Calculated properties

According to GGA-PBEsol, orthorhombic MgCuAs(0 1 3) [Pnma] has a surface formation energy of 0.8 J/m2. At the r²SCAN level, the 121Sb Mössbauer spectrum of tetragonal ScMg2CSb [P4/mmm] shows an isomer shift at Sb nuclei (InSb standard) of 1.31 mm/s, a quadrupolar coupling constant at the Sb nucleus of 1.45 mm/s, a zz component of the Sb electric-field-gradient tensor in its principal axis system of -3.30 ×10²¹ V/m² and a ηQ(Sb) of 0.00. At the r²SCAN level, monoclinic ZrTi2Pd4As4 [Pm] shows a K0 of 136 GPa. At the r2SCAN+rVV10 with HSE06 band edges level, 1L-Mo0.75W0.25Te2/1L-MoTeSe shows a conduction band offset ΔEc (positive if lower in MoTeSe) of 0.429 eV. According to r²SCAN, Magnéli phase V8O15(0 1 1) (outermost layer O, subsurface O and 2 O) has a surface formation energy of 1.1 J/m2. According to HSE, a random alloy of Sc0.125Bi0.875VO4 [I41/amd] has an energy gap to the conduction band edge at the Γ point of 4.11 eV. According to SevenNet-l3i5 (machine-learned potential), tetragonal CaPt2SiGe [I4mm] has a K0 of 95 GPa. At the HSE12s level, copper on the magnesium site (14-fold site) in tetragonal Mg2Au4AgZn [P4/mmm] (site fraction 1/8) shows a mean density of states in a window of roughly ±0.4 eV centred on EF of 0.250 states/eV per atom. According to GGA-PBEsol, Cs4Pd2Te3Se [Pm] has a cell volume per atom of 35 A^3/atom. At the r²SCAN level, pyrochlore Ca2Ru2O7 shows a density of states effective mass for electrons of 2.5 m₀, a CB effective density of states at 300 K of 1e+20 cm⁻³, a separation between the lowest conduction band and the next one of the same spin of 0.00 eV, a mh* of 3.1 m₀, a valence-band density-of-states effective mass of 5.1 m₀ and an effective valence band density of states (300 K) of 2.9e+20 cm⁻³. According to r2SCAN+U, trigonal barium nickel tantalate(01-12) [P-3m1] (outermost layer a half-occupied layer of O, subsurface Ba) has a surface formation energy of 1.0 J/m2. According to r2SCAN+U+rVV10, Rb3TiBr6 [P21/c] has a mean Ti spin magnetic moment including the spin polarization it induces of 1 μB. According to r²SCAN, tetragonal GaAl2N3 [I-4m2] (remark: without LO-TO splitting) has a highest-frequency Γ mode without LO–TO splitting of 790 1/cm. At the r2SCAN+rVV10 with HSE06 band edges level, the PbTi3O7(001) [P21/m]/beryllium sulfide (111)B [F-43m] heterojunction shows a valence band offset ΔEv (positive if lower in BeS) of -1.36 eV and a conduction band offset ΔEc (positive if lower in BeS) of -2.15 eV. According to r²SCAN, tetragonal Sc5Al3C4 [P4/mbm] has a resistivity–mean free path product along the worst axis of 41.5 ×10⁻¹⁶ Ω m². At the GGA-PBEsol level, trigonal Na3K3Zn2NiO6 [P31m] shows a net spin moment of 0.2 μB per atom. According to r²SCAN, CaY2PtO6 [P21/c] has a centre of the most intense infrared absorption band of 525 1/cm, an intensity of the strongest infrared line of 879 km/mol, an infrared intensity sum of 7442 km/mol and an ωLO,max of 697 1/cm. According to r2SCAN shifted to the HSE06 gap, cubic Pt2Ga2O7 [Fd-3m] has a long-wavelength refractive index of 2.50, a high-frequency dielectric constant of 6.25, a n at 589 nm of 2.60, a V-number of 21, a direct-transition absorption onset at α = 1 × 10⁴ cm⁻¹ of 4.41 eV and a calculated absorption onset energy minus bandgap of 0.04 eV. At the r2SCAN-L level, tetragonal MgCu [P4/mmm] shows a cell volume per atom of 15 A^3/atom. At the HSE level, Y4In3GaAl8 [I4/mmm] shows an E_form of -0.5 eV per atom. At the r2SCAN+rVV10 level, monoclinic Ba4IrAu [C2/c] shows a density of states at the Fermi level of 0.55 per eV per atom. According to r²SCAN, tetragonal Ba2GaO3F [P4/nmm] has a ΔE_hull of 42 meV atom⁻¹, an E_coh of 5.26 eV per atom and a D_calc of 6.23 g/cm³. At the PBEsol+SOC level, Co2PtNi [P4/mmm] (-1.6% biaxial strain in the (001) plane) shows a mean density of states in a window of roughly ±0.2 eV centred on EF of 1.024 states/eV per atom, a maximum atom-resolved spin moment of 1.727 μB and a largest magnitude of the atomic orbital moment μL of 0.088 μB. According to r2SCAN+U, triclinic CoPdZrO6 [P-1] has a cell volume per atom of 12 A^3/atom. At the r²SCAN level, tetragonal CaPt4Zn8 [I4/mmm] shows a zz component of the Ca electric-field-gradient tensor in its principal axis system of 1.58 ×10²¹ V/m², a ηQ(Ca) of 0.00, a magnitude of the Ca quadrupole coupling constant of 1.56 MHz and a position of the highest-frequency peak in the calcium NQR spectrum of 0.335 MHz. At the r2SCAN+U level, rhombohedral UPuO4 [R-3m] shows an effective valence band density of states (300 K) of 2.2e+20 cm⁻³, an E(VB) − E(VB−1) in the spin channel of the valence-band maximum of 0.16 eV and an energy separation between the spin-up and spin-down valence-band maxima of 2.50 eV. According to r²SCAN, ZnInMoO4 [Imma] has a mean-field ordering temperature of 779 K and a paramagnetic Curie–Weiss temperature of -665 K. According to r2SCAN and HSE06, BaRuSbO6 [P312] has a maximum squared thickness-shear coupling factor of 2.3 %, a max. e31,f (clamped film) of 0.56 C/m² and a highest piezoelectric harvester figure of merit of 2.4 GPa. At the r2SCAN+rVV10 level, a zinc monoarsenide (001) [Pbca]/distrontium silicide (001) [Pnma] junction shows a separation work of 1.27 J/m2, a closest atomic contact across the interface of 2.35 Å and an interface dipole (ID) of 1.76 eV. At the r2SCAN+U level, tetragonal Cu2MnO4 [I41/amd] shows a cell volume per atom of 11 A^3/atom. According to r2SCAN+rVV10+SOC, tetragonal CsPb2F5 [I4/mmm] (uniaxial ε_[100] = +1.6%, ε⊥ = 0) has a strain energy per atom of 1.447 meV atom⁻¹ and a σ (uniaxial, tension positive) of 1.556 GPa. According to optB86b-vdW, trigonal TcPt2 [P-3m1] has a D_calc of 18.12 g/cm³, a formation energy ΔEcp relative to the most competing phases of 85 meV atom⁻¹ and an electronic density of states at the Fermi level N(EF) of 1.12 per eV per atom.